When ordered Hf0.5Zr0.5Zn (#123) is calculated with r2SCAN meta-GGA, the electrons per atom (filled shells, Hf 5d) is 3.5, the band centre from the Fermi level (filled shells, Hf 5d) is -1.89 eV, the electrons per atom (filled shells, Zr 4d) is 3.5, the band centre from the Fermi level (filled shells, Zr 4d) is -1.76 eV, the electrons per atom (filled shells, Zn 3d) is 9.9 and the band centre from the Fermi level (filled shells, Zn 3d) is -7.35 eV. We ran r²SCAN+rVV10 on C13H14Cl2CoN2 (#11) and found that its electrons per atom (filled shells, N 2p) is 3.6, its band centre from the valence band top (filled shells, N 2p) is -5.53 eV, its electrons per atom (filled shells, H 1s) is 0.7, its band centre from the valence band top (filled shells, H 1s) is -6.11 eV, its electrons per atom (filled shells, Co 3d) is 7.3 and its band centre from the valence band top (filled shells, Co 3d) is -2.00 eV. We ran r2SCAN meta-GGA on ZnYB5O10 (#14) and found that its electrons per atom (filled shells, Y 4d) is 1.1, its band centre from the valence band top (filled shells, Y 4d) is -2.95 eV, its electrons per atom (filled shells, Zn 3d) is 10, its band centre from the valence band top (filled shells, Zn 3d) is -3.91 eV, its electrons per atom (filled shells, B 2p) is 1.1 and its band centre from the valence band top (filled shells, B 2p) is -5.27 eV. We ran r²SCAN+rVV10 on C12H24Br2FeN24O6 (#2) and found that its electrons per atom (filled shells, N 2p) is 2.8, its band centre from the valence band top (filled shells, N 2p) is -5.93 eV, its electrons per atom (filled shells, H 1s) is 0.5, its band centre from the valence band top (filled shells, H 1s) is -8.43 eV, its electrons per atom (filled shells, Br 4p) is 5.7 and its band centre from the valence band top (filled shells, Br 4p) is -1.80 eV.